DFT results

DFT (r2SCAN) predicts that Sc₅P₄Se in I4/m, #87 has a unit cell volume (20 atoms) of 381.4 Å³. PET-MAD-S 1.6 (machine-learned potential) gives ordered In₀.₅Al₀.₅P₀.₅Sb₀.₅ in R3m, #160 a unit cell volume (hexagonal axes) of 329.4 Å³, a number of atoms in the cell of 12 and a volume per atom of 27.45 Å³. PET-OMat-S (machine-learned potential) predicts that NaBiS₂ (sodium bismuth sulfide) in R3̄m, #166 has a unit cell volume (hexagonal axes) of 292.9 Å³ and a number of formula units Z of 3. DFT (r2SCAN) predicts that TaTiW2 in Fm-3m has a unit cell volume (16 atoms) of 262.6 Å³. DFT (r2SCAN) predicts that Ru₃Ge₂ in Pnma, #62 has a unit cell volume (20 atoms) of 279.8 Å³. r²SCAN+rVV10 gives SnGe₄Te₅ in Cm, #8 a unit cell volume of 562.2 Å³, a number of formula units Z of 2 and a volume per atom of 28.11 Å³. DFT (r2SCAN) predicts that AlNa₅KAs₃ in P1̄, #2 has a unit cell volume of 498.4 Å³ and a number of formula units Z of 2. MACE-MPA-0 (machine-learned potential) predicts that NiTeSe in Pmn2₁, #31 has a unit cell volume (6 atoms) of 122.9 Å³. r²SCAN+rVV10 gives AlCd₂AgTe₄ in I4̄2m, #121 a unit cell volume (16 atoms) of 518.7 Å³. DFT-PBE predicts that MoLaBO₆ in P2₁, #4 has a unit cell volume (Z = 2) of 236.9 Å³. HSE03 predicts that La2AuZn3 in Pmm2 has a unit cell volume (Z = 1) of 141.3 Å³ and a volume per atom of 23.55 Å³. PET-OMat-S (machine-learned potential) predicts that Mg2CoAl3 in P63/mmc has a unit cell volume (Z = 2) of 195.3 Å³ and a volume per atom of 16.27 Å³. PW91 predicts that rock-salt TiC in Fm-3m has a unit cell volume (Z = 4) of 81.84 Å³. DFT (r2SCAN) predicts that MnAg3 in Pm-3m (remark: not the ground state) has a unit cell volume of 68.48 Å³, a number of formula units Z of 1 and a volume per atom of 17.12 Å³. r²SCAN+U+rVV10 predicts that CrRbGe₂Cl₈ in P3̄, #147 has a unit cell volume of 305.2 Å³ and a number of atoms in the cell of 12. DFT-PBE gives BaMnAsBi in I4/mmm, #139 a unit cell volume of 466.2 Å³, a number of formula units Z of 4 and a volume per atom of 29.14 Å³. MACE-MPA-0 (machine-learned potential) gives TiLa₂GeO₇ in Cmc2₁, #36 a unit cell volume (44 atoms) of 568.1 Å³. r²SCAN+rVV10 predicts that ZrSnS2Se2 in C2/m has a unit cell volume (12 atoms) of 298.5 Å³. DFT (r2SCAN) predicts that Mg₃TeO₆ (magnesium orthotellurate) in R3̄, #148 has a unit cell volume (hexagonal axes, Z = 6) of 657.0 Å³. MACE-MPA-0 (machine-learned potential) gives ReTa in Cmmm, #65 a unit cell volume of 65.30 Å³ and a number of atoms in the cell of 4. DFT (r2SCAN) predicts that Al5N3PAs in R3m has a unit cell volume (hexagonal axes, 30 atoms) of 426.4 Å³. r²SCAN+SOC gives Pd₃Se in Cmcm, #63 a unit cell volume of 266.5 Å³ and a number of formula units Z of 4. DFT (LDA) predicts that Cs₃Sb₂Br₉ (cesium antimony bromide) in P3̄m1, #164 has a unit cell volume of 475.2 Å³ and a number of formula units Z of 1. DFT (LDA) predicts that WTa₃ in P2/m, #10 has a unit cell volume of 66.56 Å³ and a number of formula units Z of 1.